DFT (r2SCAN) predicts that tetragonal Cu1 Ir3 Y4 (P4/mmm) has a states at the Fermi level per eV per atom of its element (Y 4d) of 0.43, a states at the Fermi level per eV per atom of its element (Ir 5d) of 0.47 and a states at the Fermi level per eV per atom of its element (Cu 3d) of 0.11. DFT (r2SCAN) gives YbPdAl2 (Cmcm) a states at the Fermi level per eV per atom of its element (Yb 5d) of 0.45, a states at the Fermi level per eV per atom of its element (Yb 4f) of 1.68, a states at the Fermi level per eV per atom of its element (Pd 4d) of 0.13 and a states at the Fermi level per eV per atom of its element (Al 3p) of 0.41. r²SCAN+rVV10 predicts that BaLa2P (R3m) has a states at the Fermi level per eV per atom of its element (Ba 5d) of 1.88, a states at the Fermi level per eV per atom of its element (La 5d) of 0.84, a states at the Fermi level per eV per atom of its element (La 4f) of 0.070 and a states at the Fermi level per eV per atom of its element (P 3p) of 0.10. DFT (r2SCAN) gives trigonal Al6 Co1 Pd3 (P3m1) a states at the Fermi level per eV per atom of its element (Co 3d) of 0.79, a states at the Fermi level per eV per atom of its element (Pd 4d) of 0.13 and a states at the Fermi level per eV per atom of its element (Al 3p) of 0.25. DFT (r2SCAN) predicts that CaLaAg4 (F-43m) has a states at the Fermi level per eV per atom of its element (Ca 3d) of 0.45, a states at the Fermi level per eV per atom of its element (La 5d) of 1.33, a states at the Fermi level per eV per atom of its element (La 4f) of 0.17 and a states at the Fermi level per eV per atom of its element (Ag 4d) of 0.059. DFT (r2SCAN) predicts that cubic Mn1 Ta2 W1 (Fm-3m) has a states at the Fermi level per eV per atom of its element (Ta 5d) of 0.27, a states at the Fermi level per eV per atom of its element (W 5d) of 0.38 and a states at the Fermi level per eV per atom of its element (Mn 3d) of 0.71. DFT (r2SCAN) predicts that orthorhombic Au4 Ga4 Sn3 (Immm) has a states at the Fermi level per eV per atom of its element (Au 5d) of 0.088, a states at the Fermi level per eV per atom of its element (Ga 4s) of 0.12, a states at the Fermi level per eV per atom of its element (Ga 4p) of 0.32, a states at the Fermi level per eV per atom of its element (Sn 5s) of 0.075 and a states at the Fermi level per eV per atom of its element (Sn 5p) of 0.50. DFT (r2SCAN) predicts that orthorhombic Co3 Fe3 Ge2 (Pmmm) has a states at the Fermi level per eV per atom of its element (Fe 3d) of 0.28, a states at the Fermi level per eV per atom of its element (Co 3d) of 0.28, a states at the Fermi level per eV per atom of its element (Ge 4s) of 0.022 and a states at the Fermi level per eV per atom of its element (Ge 4p) of 0.20.